{"compound": "zinc-blende GaSb", "system": "interstitial Al diffusion, charge state +1", "method": "r²SCAN", "migration barrier (in all three dimensions) [eV]": 1.75}
{"compound": "C15H14O5", "space_group": "P-1", "method": "r²SCAN+rVV10", "mean Bader basin volume (C) [Å³]": 9.6, "mean Bader basin volume (H) [Å³]": 6.1, "mean Bader basin volume (O) [Å³]": 15.2}
{"compound": "BaC4O4", "space_group": "I4/mcm", "system": "at 600 K", "method": "r²SCAN", "frequency below which heat is carried in 100 nm grains (50%) [cm-1]": 53}
{"compound": "cascandite (CaScSi3O8(OH))", "method": "r²SCAN", "elastic constant (C44) [GPa]": 63.1, "elastic constant (C55) [GPa]": 29.4, "elastic constant (C66) [GPa]": 47.0, "elastic constant (C14) [GPa]": -1.8, "elastic constant (C15) [GPa]": -7.1, "elastic constant (C16) [GPa]": -17.8}
{"compound": "trigonal ZnSb2O6", "space_group": "P-31m, no. 162", "method": "N12", "mean electron effective mass [electron masses]": 0.26}
{"compound": "orthorhombic FeSe2F2", "space_group": "Cmmm, no. 65", "method": "r²SCAN+rVV10", "states at the Fermi level [per eV per atom]": 0.46}
{"compound": "tetragonal Zn2GeTe4", "space_group": "I-42m, no. 121", "method": "TASK", "computed excess of the least direct gap over the band gap in TASK [eV]": 0.50}
{"compound": "cubic antiperovskite Ba3SnO", "method": "HSE06 + spin-orbit coupling", "undoped conductivity over relaxation time (300 K) [×10¹⁸ per Ω m s]": 1.4, "undoped conductivity over relaxation time (600 K) [×10¹⁸ per Ω m s]": 4.4, "undoped conductivity over relaxation time (900 K) [×10¹⁸ per Ω m s]": 7.6}